1. Ti2VSi6 (space group C222): r²SCAN bulk resistivity at room temperature 14.0 micro-ohm cm
2. IrGa2 (space group Fm-3m): GGA-PBEsol bulk resistivity at room temperature 13.5 micro-ohm cm
3. Ba4Au (space group Pm-3m): r²SCAN (remark: doubtful) bulk resistivity at room temperature 45.0 micro-ohm cm
4. SmCoC2 (space group Amm2): r²SCAN bulk resistivity at room temperature 59.0 micro-ohm cm
5. TiNb<sub>5</sub>N<sub>3</sub> (space group Cm, No. 8): GGA-PBEsol bulk resistivity at room temperature 24.0 micro-ohm cm
6. MnP-type ZrTe (space group Pnma): r²SCAN bulk resistivity at room temperature 81.0 micro-ohm cm
7. Ti<sub>5</sub>Si<sub>3</sub>O (space group P6<sub>3</sub>/mcm, No. 193): r²SCAN bulk resistivity at room temperature 50.0 micro-ohm cm
8. RuSn<sub>2</sub> (space group I4/mcm, No. 140): r²SCAN bulk resistivity at room temperature 19.0 micro-ohm cm
9. SrAuGa<sub>3</sub> (space group I4mm, No. 107): r²SCAN bulk resistivity at room temperature 16.0 micro-ohm cm
10. LaCuSi<sub>2</sub> (space group R-3m, No. 166): GGA-PBEsol bulk resistivity at room temperature 26.9 micro-ohm cm
11. HfTa<sub>2</sub>Nb<sub>3</sub>C<sub>6</sub> (space group P4mm, No. 99): GGA-PBEsol bulk resistivity at room temperature 21.0 micro-ohm cm
12. LuRhAl (space group Pnma, No. 62): r²SCAN bulk resistivity at room temperature 39.0 micro-ohm cm
13. Ca<sub>2</sub>InN (space group Cmcm, No. 63): r²SCAN bulk resistivity at room temperature 100.0 micro-ohm cm
14. Fe11Si5 (space group Pm-3m): GGA-PBEsol bulk resistivity at room temperature 54.0 micro-ohm cm
15. V3Mo2Rh (space group P4/mmm): r²SCAN bulk resistivity at room temperature 33.3 micro-ohm cm
16. LaRhAl<sub>4</sub>Si<sub>2</sub> (space group P4/mmm, No. 123): r²SCAN bulk resistivity at room temperature 34.0 micro-ohm cm
17. rock-salt NbC (space group Fm-3m): r²SCAN bulk resistivity at room temperature 23.0 micro-ohm cm; vs measured: resistivity 51.1 μΩ cm (298 K)
18. HfTe<sub>4</sub> (space group P4/mcc, No. 124): PBEsol + SOC bulk resistivity at room temperature 65.0 micro-ohm cm